DFT results

Calculations on Ca1 Cu3 O4 (Cmmm) with DFT-r2SCAN yield an isochoric molar heat capacity at 50 K of 28.8 J/(mol K), an isochoric molar heat capacity at 100 K of 76.8 J/(mol K), an isochoric molar heat capacity at 200 K of 136.0 J/(mol K), an isochoric molar heat capacity at 298 K of 163.2 J/(mol K), an isochoric molar heat capacity at 600 K of 188.8 J/(mol K) and an isochoric molar heat capacity at 1000 K of 195.2 J/(mol K).
Calculations on amorphous indium tin tungsten oxide (In0.62Sn0.24W0.14O1.83) with r2SCAN+rVV10 (remark: a learned potential made the glass) yield a phonon entropy Sph (T = 300 K) of 2.59 k_B per atom and a ZPE of 65.1 meV/atom.
With DFT-r2SCAN, we obtain for YRuRh2C (P4/mmm) an E above hull of 38 meV/atom, a cohesive energy (E_coh) of 6.21 eV per atom, a total density of states (TDOS) at EF of 0.68 per eV per atom, an unenhanced Sommerfeld coefficient γ of 8.00 mJ/(mol K²) and a calculated density of 9.51 g/cc.
Calculations on SrCuSn (P-6m2) with DFT-r2SCAN yield an E above hull of 83 meV/atom, a cohesive energy (E_coh) of 3.43 eV per atom, a total density of states (TDOS) at EF of 0.41 per eV per atom, an unenhanced Sommerfeld coefficient γ of 2.91 mJ/(mol K²), a calculated density of 5.68 g/cc and a formation energy per atom including spin-orbit coupling of -0.449 eV per atom.
With DFT-r2SCAN, we obtain for Al9 Ca3 Zn2 (Immm) an E above hull of 64 meV/atom, a cohesive energy (E_coh) of 3.20 eV per atom, a total density of states (TDOS) at EF of 0.31 per eV per atom, an unenhanced Sommerfeld coefficient γ of 10.2 mJ/(mol K²) and a calculated density of 2.97 g/cc.
With DFT-r2SCAN, we obtain for Ga2 Mg1 Si1 Sr1 (Imm2) an E above hull of 62 meV/atom, a cohesive energy (E_coh) of 3.16 eV per atom, a total density of states (TDOS) at EF of 0.26 per eV per atom, an unenhanced Sommerfeld coefficient γ of 3.05 mJ/(mol K²) and a calculated density of 4.31 g/cc.
Calculations on amorphous Zr32Si17Te51 oxide with r2SCAN+rVV10 (remark: a learned potential made the glass) yield a phonon entropy Sph (T = 300 K) of 2.50 k_B per atom and a ZPE of 70.8 meV/atom.
With DFT-r2SCAN, we obtain for HfMnAs2 (P-6m2) an E above hull of 98 meV/atom, a cohesive energy (E_coh) of 4.57 eV per atom, a total density of states (TDOS) at EF of 0.48 per eV per atom, an unenhanced Sommerfeld coefficient γ of 4.56 mJ/(mol K²), a calculated density of 8.41 g/cc and a formation energy per atom including spin-orbit coupling of -0.735 eV per atom.
With r2SCAN+rVV10, we obtain for As1 Ca2 (I4/mmm) a vibrational entropy at 50 K of 11.1 J/(mol K), a vibrational entropy at 100 K of 38.1 J/(mol K), a vibrational entropy at 200 K of 80.7 J/(mol K), a vibrational entropy at 298 K of 108.6 J/(mol K), a vibrational entropy at 600 K of 159.6 J/(mol K) and a vibrational entropy at 1000 K of 197.4 J/(mol K).
Calculations on Ca2Rh3As4 (Fmmm) with DFT-r2SCAN yield an E above hull of 127 meV/atom, a cohesive energy (E_coh) of 4.33 eV per atom, a total density of states (TDOS) at EF of 0.50 per eV per atom, an unenhanced Sommerfeld coefficient γ of 10.53 mJ/(mol K²) and a calculated density of 6.56 g/cc.
With r2SCAN+rVV10, we obtain for Ac2 Rb3 S6 Th1 (C2/m) an E above hull of 36 meV/atom, a cohesive energy (E_coh) of 5.00 eV per atom, a total density of states (TDOS) at EF of 0.39 per eV per atom, an unenhanced Sommerfeld coefficient γ of 11.0 mJ/(mol K²), a calculated density of 5.08 g/cc and a formation energy per atom including spin-orbit coupling of -2.080 eV per atom.
With a learned potential, harmonic, on a structure that the potential relaxed and DFT didn't, we obtain for chalcopyrite MgSiP2 (I-42d) an upper edge divided by lower edge of the lowest-frequency gap in the phonon spectrum computed with a machine-learning force field (1 without a gap) of 1.13, an EZP (ML potential) of 56.1 meV/atom and a vibrational contribution to the entropy at T = 298 K (ML potential) of 86.0 J/(mol K).
Calculations on Y2In5Sn (Pbam) with DFT-r2SCAN yield an E above hull of 6 meV/atom, a cohesive energy (E_coh) of 3.45 eV per atom, a total density of states (TDOS) at EF of 0.34 per eV per atom, an unenhanced Sommerfeld coefficient γ of 6.40 mJ/(mol K²), a calculated density of 7.27 g/cc and a formation energy per atom including spin-orbit coupling of -0.518 eV per atom.
With DFT-r2SCAN, we obtain for Au2 Ga3 La3 (Cmcm) an E above hull of 57 meV/atom, a cohesive energy (E_coh) of 4.21 eV per atom, a total density of states (TDOS) at EF of 0.74 per eV per atom, an unenhanced Sommerfeld coefficient γ of 14.08 mJ/(mol K²), a calculated density of 8.53 g/cc and a formation energy per atom including spin-orbit coupling of -0.834 eV per atom.
With DFT-r2SCAN, we obtain for Al3 Ca3 Zn1 (C2/m) an E above hull of 47 meV/atom, a cohesive energy (E_coh) of 2.91 eV per atom, a total density of states (TDOS) at EF of 0.54 per eV per atom, an unenhanced Sommerfeld coefficient γ of 8.96 mJ/(mol K²) and a calculated density of 2.49 g/cc.
Calculations on Pd5 V3 (Cmmm) with DFT-r2SCAN yield an E above hull of 51 meV/atom, a cohesive energy (E_coh) of 4.56 eV per atom, a total density of states (TDOS) at EF of 0.99 per eV per atom, an unenhanced Sommerfeld coefficient γ of 18.64 mJ/(mol K²) and a calculated density of 9.71 g/cc.
With r2SCAN+U, we obtain for Lu2NiMnO6 (P21/c) an isochoric molar heat capacity at 50 K of 29 J/(mol K), an isochoric molar heat capacity at 100 K of 74 J/(mol K), an isochoric molar heat capacity at 200 K of 150 J/(mol K), an isochoric molar heat capacity at 298 K of 192 J/(mol K), an isochoric molar heat capacity at 600 K of 232 J/(mol K) and an isochoric molar heat capacity at 1000 K of 243 J/(mol K).
With PBEsol+DMFT, we obtain for Nb1 Ti2 Zn1 (I4/mmm) a γel of 13.572 mJ/(mol K²).
With PBEsol+DMFT, we obtain for Co3 Ti2 Zn1 (P-3m1) a γel of 18.156 mJ/(mol K²).
With DFT-r2SCAN, we obtain for Ir5Ga6 (Immm) an E above hull of 17 meV/atom, a cohesive energy (E_coh) of 5.24 eV per atom, a total density of states (TDOS) at EF of 0.30 per eV per atom, an unenhanced Sommerfeld coefficient γ of 7.7 mJ/(mol K²), a calculated density of 14.27 g/cc and a formation energy per atom including spin-orbit coupling of -0.426 eV per atom.
With PBEsol+DMFT, we obtain for Pd3 Zn1 (I4/mmm) a γel of 2.556 mJ/(mol K²).
With DFT-r2SCAN, we obtain for Gd1 O4 V1 (P4/nbm) a vibrational entropy at 50 K of 7.2 J/(mol K), a vibrational entropy at 100 K of 28.8 J/(mol K), a vibrational entropy at 200 K of 76.2 J/(mol K), a vibrational entropy at 298 K of 116.4 J/(mol K), a vibrational entropy at 600 K of 204.6 J/(mol K) and a vibrational entropy at 1000 K of 277.2 J/(mol K).
Experimentally, I3 Y1 (R-3) has a standard entropy of 201 J/(mol K) (hexagonal). With r2SCAN+rVV10, we obtain for I3 Y1 (R-3) a vibrational entropy at 50 K of 48.4 J/(mol K), a vibrational entropy at 100 K of 99.2 J/(mol K), a vibrational entropy at 200 K of 162.4 J/(mol K), a vibrational entropy at 298 K of 200.8 J/(mol K), a vibrational entropy at 600 K of 270.0 J/(mol K) and a vibrational entropy at 1000 K of 320.8 J/(mol K).
With r2SCAN+rVV10, harmonic, at constant volume, we obtain for Mg2P2O6·10H2O (Cm) a harmonic heat capacity CV at 298 K (r2SCAN) of 496 J/(mol K).
Calculations on C1 N4 Zr2 (P-3m1) with DFT-PBEsol yield a constant-pressure heat capacity (Cp) at room temperature of 120.40 J/(mol K), an absolute entropy at 298.15 K of 117.53 J/(mol K), an orientationally averaged refractive index in the long-wavelength limit of 2.656 and a signed birefringence (nε − nω) of 0.296.
With PBEsol+DMFT, we obtain for tetragonal MoGe2 a γel of 1.353 mJ/(mol K²).
With PBEsol+DMFT, we obtain for N1 Si1 Ti2 (R-3m) a γel of 6.696 mJ/(mol K²).
Calculations on Gd2 O4 Sr1 (Pnma) with DFT-r2SCAN yield a vibrational entropy at 50 K of 14.7 J/(mol K), a vibrational entropy at 100 K of 51.8 J/(mol K), a vibrational entropy at 200 K of 123.2 J/(mol K), a vibrational entropy at 298 K of 179.2 J/(mol K), a vibrational entropy at 600 K of 291.2 J/(mol K) and a vibrational entropy at 1000 K of 378.0 J/(mol K).
With DFT-r2SCAN, we obtain for Gd1 Ni4 Y3 (Pm) an E above hull of 3 meV/atom, a cohesive energy (E_coh) of 4.73 eV per atom, a total density of states (TDOS) at EF of 0.70 per eV per atom, an unenhanced Sommerfeld coefficient γ of 13.12 mJ/(mol K²) and a calculated density of 6.79 g/cc.
Calculations on Fe3 Ge1 (Pm-3n) with PBEsol+DMFT yield a γel of 114.08 mJ/(mol K²).
With DFT-r2SCAN, we obtain for AgZnAsS3 (Cc) an isochoric molar heat capacity at 50 K of 48.6 J/(mol K), an isochoric molar heat capacity at 100 K of 88.2 J/(mol K), an isochoric molar heat capacity at 200 K of 126.0 J/(mol K), an isochoric molar heat capacity at 298 K of 137.4 J/(mol K), an isochoric molar heat capacity at 600 K of 146.4 J/(mol K) and an isochoric molar heat capacity at 1000 K of 148.2 J/(mol K).
Calculations on Au6 Pd6 Y1 (Immm) with DFT-r2SCAN yield an E above hull of 72 meV/atom, a cohesive energy (E_coh) of 4.08 eV per atom, a total density of states (TDOS) at EF of 0.44 per eV per atom, an unenhanced Sommerfeld coefficient γ of 13.4 mJ/(mol K²), a calculated density of 13.85 g/cc and a formation energy per atom including spin-orbit coupling of -0.293 eV per atom.